DFT results

AlO (space group Imm2) by rVV10 => volume of the unit cell 119.9 Å³, number of formula units Z 4